{"compound": "SCBO", "space_group": "I-42m", "method": "r²SCAN and HSE06", "static dielectric constant": 6.7}